Calculated properties

We ran r2SCAN+rVV10 on ZnBe2Te3 (space group Imm2) and found that its unit cell volume (Z = 2) is 290.2 Å³ and its volume per atom is 24.18 Å³.

We ran r2SCAN+U on Mn2O6Pb (space group P-31m) and found that its unit cell volume (9 atoms) is 96.48 Å³.

We ran GGA-PBE on Hg4MgS5 (space group R3m) and found that its unit cell volume (hexagonal axes) is 785.5 Å³ and its number of formula units Z is 3.

We ran r²SCAN on BC8 Si and found that its unit cell volume is 293.3 Å³, its number of atoms in the cell is 16 and its volume per atom is 18.33 Å³.